Computed values

| Crystal | Space group | Theory | Result |
|---|---|---|---|
| Mg25Sn2As14 | P1 | r2SCAN+rVV10 | unit cell volume 976.2 Å³; number of atoms in the cell 41 |
| GeSi₅C₆ | R3 | PET-OMAD-S (machine-learned potential) | unit cell volume (hexagonal axes) 381.7 Å³; number of atoms in the cell 36; volume per atom 10.60 Å³ |
| PtIn2Se5 | I-4m2 | r²SCAN | unit cell volume (128 atoms) 3342 Å³; volume per atom 26.11 Å³ |
| CaBi₂Cl₂ | R3̄m | r2SCAN+rVV10 | unit cell volume (hexagonal axes, 15 atoms) 491.2 Å³ |
| cubic perovskite lead titanium oxide | - | GGA-PBE | cell volume V (5 atoms) 62.44 Å³ |
| Sc₃Te₂S₂ | C2/m | r²SCAN | unit cell volume (Z = 2) 333.8 Å³ |
| TlCl | F-43m | r2SCAN+SOC | unit cell volume (Z = 4) 358.8 Å³ |
| Ta3Nb5 | Pmmm | GGA-PBEsol | unit cell volume 140.4 Å³; number of formula units Z 1 |